Computed values

According to DFT-r2SCAN, Mn31InN32 (space group I4/mmm) has a largest atomic moment of 3.40 μB, a magnetisation of 0.09 T, a size of the spin polarisation at Fermi level of 4 % and a lead of parallel spins over the best other order of -117 meV per magnetic atom.

According to DFT-r2SCAN, Y2ScTiGe2 (space group Cm, No. 8) has a largest atomic moment of 1.12 μB, a magnetisation of 0.22 T, a size of the spin polarisation at Fermi level of 55 % and a lead of parallel spins over the best other order of 26 meV per magnetic atom.

According to DFT-r2SCAN, Mn4Co5Ga (space group C2/m) has a largest atomic moment of 2.98 μB, a magnetisation of 1.64 T, a size of the spin polarisation at Fermi level of 68 % and a lead of parallel spins over the best other order of 27 meV per magnetic atom.

At the DFT-r2SCAN level, Mn2InW3Se8 (space group Cm, No. 8) (remark: the magnetic order is undecided) shows a largest atomic moment of 4.31 μB and a magnetisation of 0.04 T.

According to DFT-r2SCAN, GdScS3 (space group Pnma) (remark: the magnetic order is undecided) has a largest atomic moment of 6.97 μB, a magnetisation of 0.00 T and a lead of parallel spins over the best other order of 0.0 meV per magnetic atom.

At the DFT-r2SCAN level, Sc5C (space group R-3m, No. 166) (remark: the magnetic order is undecided) shows a largest atomic moment of 0.66 μB, a magnetisation of 0.21 T, a size of the spin polarisation at Fermi level of 6 % and a lead of parallel spins over the best other order of 2 meV per magnetic atom.

At the r2SCAN+U level, RbYMnWO6 (space group P2_1, No. 4) shows a largest atomic moment of 4.03 μB, a magnetisation of 0.00 T and a lead of parallel spins over the best other order of -4 meV per magnetic atom.

According to DFT-HSE06, Cr(SO4)F (space group C2/c) has a largest atomic moment of 2.41 μB, a magnetisation of 0.00 T and a lead of parallel spins over the best other order of -5 meV per magnetic atom.

At the r2SCAN+U level, Na2PbNiO4 (space group Pbcm, No. 57) shows a largest atomic moment of 1.70 μB, a magnetisation of 0.00 T and a lead of parallel spins over the best other order of -2 meV per magnetic atom.

According to DFT-r2SCAN, Ca2Fe4Si3As (space group Amm2, No. 38) has a largest atomic moment of 2.52 μB, a magnetisation of 0.00 T, a size of the spin polarisation at Fermi level of 0.00 % and a lead of parallel spins over the best other order of -16 meV per magnetic atom.

At the DFT-r2SCAN level, Nb3Cr2In (space group Pm, No. 6) shows a largest atomic moment of 2.84 μB, a magnetisation of 0.00 T and a size of the spin polarisation at Fermi level of 0.00 %.

According to r2SCAN+U, FeAlRh2O6 (space group P-6m2, No. 187) has a largest atomic moment of 3.66 μB, a magnetisation of 0.00 T and a lead of parallel spins over the best other order of -300 meV per magnetic atom.

At the DFT-r2SCAN level, Sc3Mn4Fe14In4Sn14 (space group Amm2, No. 38) shows a largest atomic moment of 3.43 μB and a lead of parallel spins over the best other order of -6 meV per magnetic atom.

According to DFT-r2SCAN, LaYIrO5 (space group Cm) has a largest atomic moment of 0.51 μB and a magnetisation of 0.00 T.

According to DFT-r2SCAN, BaSnRuO5 (space group Pbam, No. 55) has a largest atomic moment of 1.97 μB, a magnetisation of 0.00 T and a lead of parallel spins over the best other order of -189 meV per magnetic atom.

At the DFT-r2SCAN level, VCrGe2 (space group P4mm, No. 99) shows a largest atomic moment of 2.72 μB, a magnetisation of 0.25 T and a size of the spin polarisation at Fermi level of 29 %.